Simulation summary

Within r2SCAN meta-GGA, La2Pt4AlSi3 (space group P-4m2, #115) is found to have a formation enthalpy of -1.20 eV/atom.
AgCdCr4Se8 (space group F-43m) was studied in r2SCAN meta-GGA, where its volume per atom equals 22.2 A^3/atom.
RbSb2O4(PO4) (space group C2/c, #15) was studied in r2SCAN meta-GGA, where its C46 equals 1.5 GPa.
Within HSE06 with spin–orbit coupling, electron carriers in β-lead tellurite is found to have a thermoelectric power at 300 K and a carrier density of 1e+18 cm⁻³ of -558 uV/K, a thermoelectric power at 300 K and a carrier density of 1e+19 cm⁻³ of -363 uV/K, a thermoelectric power at 300 K and a carrier density of 1e+20 cm⁻³ of -190 uV/K and a thermoelectric power at 300 K and a carrier density of 1e+21 cm⁻³ of -61 uV/K.
BaMnGe (space group P4/nmm) was studied in SevenNet-l3i5 (machine-learned potential) (remark: doubtful: it relaxed to a cell whose proportions differ from the given one's by over 8%), where its minimum optical phonon frequency ω_min at the Γ point (imaginary modes negative) equals 50.78 cm^-1.
Within r2SCAN+rVV10 with HSE06 band edges, the point defect K_Ba in BaLaAuSeS2 (space group Cmcm, #63) (remark: further charges may be stable) is found to have a (0/-) thermodynamic transition level above the valence band edge of 0.13 eV and a (0/-) thermodynamic transition level below the conduction band edge of 2.31 eV.
Within r2SCAN+rVV10, ScGe2As4 (space group P-3m1) is found to have a volume per atom of 23.6 A^3/atom.
The (010) surface plane of Li3SbNi2O6 (space group C2/m, #12) (film 4.5 angstroms in thickness) was studied in LDA+U, where its highest spin moment of any atom equals 1.709 μ_B.
tetragonal MgSiAs2(101)/tetragonal CdGeAs2(101), fit 2 was studied in HSE06 hybrid DFT (remark: not checked against measurements), where its Ev(film) - Ev(substrate) equals -0.62 eV and its Ec(film) - Ec(substrate) equals 0.67 eV.
PoAsBr (space group P3m1, #156) was studied in PET-MAD-S 1.6+D3(BJ) (machine-learned potential), where its minimum optical phonon frequency ω_min at the Γ point (imaginary modes negative) equals 61.40 cm^-1.
Within vdW-DF-C09, TaV2 (space group Cmmm, #65) is found to have an electronic density of states near the Fermi level (within about 0.2 eV) of 1.591 states/eV per atom.
The point defect As_i in Ca3In2As4 (space group Pnnm, #58) (growth conditions most conducive to defect formation) was studied in r2SCAN+rVV10 with HSE06 band edges (remark: further charges may be stable), where its midgap formation energy equals 1.92 eV.
Y3Ga4Al2 (space group C2/m) was studied in r2SCAN meta-GGA, where its real part of the dielectric function at 633 nm equals 7.1 and its ε″(633 nm) equals 13.
Sc5SiTe5 (space group C2/m, #12) was studied in r2SCAN+rVV10, where its plasma energy ħω_p equals 2.50 eV, its Fermi velocity vF (rms) equals 4.81 ×10⁵ m/s, its product of electrical resistivity ρ and carrier mean free path λ equals 38.7 ×10⁻¹⁶ Ω m², its lowest free-carrier plasma energy equals 2.30 eV, its plasma frequency along the direction where it is highest equals 2.83 eV and its ρ × λ (best axis) equals 31.7 ×10⁻¹⁶ Ω m².
Sc4CoNi2Au (space group R-3m, #166) was studied in r2SCAN with spin–orbit coupling, where its MCA constant equals 0.21 MJ/m³ and its magnetic anisotropy ΔE equals 0.18 meV per magnetic atom.
Within r2SCAN meta-GGA, A15 V3Pd is found to have an electronic density of states near the Fermi level (within about 0.4 eV) of 1.280 states/eV per atom.
Within r2SCAN+rVV10, Ba2RuRhSi2 (space group P-4m2, #115) is found to have a L* of 62, an a* coordinate in CIELAB color space of 6, a color parameter b* of -12 and a CIELAB chroma C* of 13.
Within r2SCAN+rVV10, BaSn2Bi3 (space group Pmmn, #59) is found to have a plasma energy ħω_p of 3.43 eV, a Fermi velocity vF (rms) of 6.63 ×10⁵ m/s, a product of electrical resistivity ρ and carrier mean free path λ of 30.7 ×10⁻¹⁶ Ω m², a lowest free-carrier plasma energy of 1.38 eV, a plasma frequency along the direction where it is highest of 4.67 eV and a ρ × λ (best axis) of 18.9 ×10⁻¹⁶ Ω m².
Measurements on Mg2BN2Br (monoclinic) find a density of 3.004 g/cm³ (powder, X-ray density). Within r2SCAN meta-GGA, Mg2BN2Br (space group C2/c, #15) is found to have a ΔE_hull of 6 meV atom⁻¹, a cohesive energy per atom of 4.69 eV/atom and a ρ of 3.00 g cm⁻³.
Within r2SCAN+rVV10 with HSE06 band edges, the point defect V_Se in MgCd2ZnSe4 (space group I-4, #82) (growth conditions most conducive to defect formation) (remark: further charges may be stable) is found to have an E_f(q = +2, EF = E_VBM) of -0.45 eV and an E_f(q = 0, EF = E_VBM) of 1.69 eV.
C10H14B2CdCl4N2O4 (space group P-1, #2) was studied in r2SCAN+rVV10, where its electron density-of-states effective mass equals 12 mₑ, its 300 K effective density of conduction-band states NC equals 1.1e+21 cm^-3, its splitting between the lowest and second-lowest conduction bands equals 0.00 eV, its mh equals 19 mₑ, its valence band DOS mass equals 12 mₑ and its effective valence band density of states (300 K) equals 1e+21 cm^-3.
Within r2SCAN+rVV10, P21/m Nb2Se3(10-1) on Pnma Co2Si(100) is found to have a W_sep of 2.02 J m⁻², a d_min (film–substrate) of 2.22 Å and a work function of the film minus that of the substrate of 0.757 eV.
CaRe3(OH)3S4·3H2O (space group P-3) was studied in r2SCAN+rVV10, where its volume per atom equals 12.0 A^3/atom.
Within r2SCAN with HSE06 band edges, the point defect V_Be in BeZnGe2As4 (space group I-4, #82) (growth conditions most conducive to defect formation) is found to have a midgap formation energy of 1.00 eV.